Computed values

According to r²SCAN, NbAuZn2 in P4/mmm has an energy above the convex hull of 58 meV/atom, an atomisation energy per atom of 3.37 eV/atom, a Fermi-level density of states of 0.33 per eV per atom, an unrenormalised electronic heat capacity coefficient of 3.16 mJ/(mol K²), a mass density of 11.07 g cm⁻³ and a SOC-corrected formation energy of -0.173 eV/atom.

At the r²SCAN level, monoclinic RhPt₈Al₂ in No. 12 shows an energy above the convex hull of 58 meV/atom, an atomisation energy per atom of 5.76 eV/atom, a Fermi-level density of states of 0.86 per eV per atom, an unrenormalised electronic heat capacity coefficient of 22.2 mJ/(mol K²), a mass density of 17.5 g cm⁻³ and a SOC-corrected formation energy of -0.464 eV/atom.